Simulation summary

Mg2Ag3In3 (space group P-6m2) by PET-MAD-S 1.6 (machine-learned potential) -> cell volume 160.4 Å³, number of atoms in the cell 8
NaSn2Sb2 (space group R-3m) by DFT (r2SCAN) -> unit cell volume (hexagonal axes) 463.9 Å³, number of formula units Z 3
tetragonal Co3P (space group P4/nmm) by DFT-PBEsol -> cell volume V (Z = 8) 348.5 Å³
monoclinic PbSn5Se6 (space group C2/m) by SG4 -> volume of the unit cell (Z = 2) 632.2 Å³
triclinic HfS2Br2 (space group P-1) by r2SCAN+rVV10 -> volume of the conventional unit cell 259.0 Å³, number of atoms in the cell 10, volume per atom 25.90 Å³
monoclinic TiTaSe4 (space group C2/m) by DFT-PBEsol -> volume of the unit cell 569.3 Å³, number of formula units Z 4
triclinic Ca4Fe9O17 (space group P1) by r2SCAN+U -> cell volume (Z = 1) 355.8 Å³
tetragonal ZrS (space group P4/nmm) by GFN1-xTB (tight binding) -> unit-cell volume 79.95 Å³, number of atoms in the cell 4
tetragonal ordered HgS0.5Se0.5 (space group P-4m2) by DFT-PBEsol -> volume of the conventional unit cell 108.6 Å³, number of atoms in the cell 4, volume per atom 27.15 Å³
MnZn2Te3 (space group Imm2) by MACE-MPA-0 (machine-learned potential) (remark: not the ground state) -> volume of the unit cell (12 atoms) 369.1 Å³
rhombohedral CeSc4Al5 (space group R-3m) by DFT (r2SCAN) -> unit-cell volume (hexagonal axes, Z = 3) 612.9 Å³
monoclinic GaAlO3 (space group Cm) by DFT-PBEsol -> conventional cell volume (Z = 4) 200.2 Å³
orthorhombic CoPdPt (space group Imm2) by MACE-MPA-0 (machine-learned potential) -> unit cell volume 85.39 Å³, number of atoms in the cell 6
TiNb2Mo (space group Fm-3m) by DFT (r2SCAN) -> cell volume (16 atoms) 272.8 Å³, volume per atom 17.05 Å³
zinc blende AlP (space group F-43m) by GFN1-xTB (tight binding) -> cell volume (Z = 4) 172.0 Å³, volume per atom 21.50 Å³
cubic HfNi4Al (space group F-43m) by DFT (r2SCAN) -> unit cell volume (Z = 4) 301.7 Å³, volume per atom 12.57 Å³